PBEsol gives Mg3CdZn2Se6 [P1] a mean electron effective mass of 0.14 m_e. rev-vdW-DF2 predicts that CsLiSe (cesium lithium selenide) [P4/nmm] (remark: doubtful) has a mean electron effective mass of 0.63 m_e. r2SCAN gives Na2CdSnO4 (sodium cadmium tin oxide) [P2/m] a mean electron effective mass of 0.32 m_e. r2SCAN+rVV10 gives Tl3Sm2DyS6 [C2/m] a mean electron effective mass of 0.91 m_e. r2SCAN+U gives Bi2FeTiO6 (bismuth iron titanium oxide) [P1] a mean electron effective mass of 0.97 m_e. r2SCAN+rVV10 gives Tl2UCl5F [Cm] a mean electron effective mass of 18.00 m_e. r2SCAN+rVV10 predicts that Ca4GeSe5 [I4] has a mean electron effective mass of 0.44 m_e. r2SCAN gives Cd2Zn2STe2Se [Pm] a mean electron effective mass of 0.12 m_e.